DFT results

| Compound | Symmetry | Theory | Result |
|---|---|---|---|
| TlTi5Se8 | C2/m | LDA | unit cell volume (28 atoms) 554.7 Å³; volume per atom 19.81 Å³ |
| ThS | Fm-3m | r²SCAN+rVV10 | cell volume 186.1 Å³; number of atoms in the cell 8 |
| Sc2MnFe3 | P63/mmc | r2SCAN | unit cell volume 179.4 Å³; number of formula units Z 2 |
| Rb2HCl | P4/mmm | r2SCAN | volume of the conventional unit cell 133.1 Å³; number of atoms in the cell 4 |
| tetragonal Zn4ScAs2 | P42/mnm | MACE-MPA-0 (machine-learned potential) | unit cell volume 257.4 Å³; number of formula units Z 2 |
| tetragonal Zn4CuIr | P4/mmm | OFR2 | unit cell volume 95.91 Å³; number of formula units Z 1 |
| tetragonal NbTa2C2Si | I4mm | PBEsol | unit cell volume 165.7 Å³; number of atoms in the cell 12 |
| orthorhombic NiYGe2 | Cmcm | r2SCAN | volume of the unit cell (16 atoms) 281.4 Å³ |
| orthorhombic PtCa2O4 | Cmmm | PBEsol | unit-cell volume 200.1 Å³; number of atoms in the cell 14 |
| cubic La3Cs3Sb4 | I-43d | r²SCAN+rVV10 | cell volume (Z = 4) 1673 Å³ |
| B2 W0.5Mo0.5 | - | PET-MAD-S 1.6 (machine-learned potential) | volume of the conventional unit cell (2 atoms) 31.81 Å³; volume per atom 15.91 Å³ |
| cubic InTi | Pm-3m | PET-OMat-S (machine-learned potential) | unit-cell volume (2 atoms) 38.65 Å³ |
| orthorhombic Ni3HgO4 | Pmmm | r²SCAN+U | cell volume V 84.64 Å³; number of formula units Z 1; volume per atom 10.58 Å³ |
| orthorhombic ScGdO3 | - | HSE06 | unit cell volume 249.9 Å³; number of formula units Z 4 |
| FeB-type TiSi | Pnma | MACE-MPA-0 (machine-learned potential) | volume of the unit cell (8 atoms) 117.8 Å³ |
| RbDyO2 | R-3m | r2SCAN | conventional cell volume (hexagonal axes, Z = 3) 204.7 Å³ |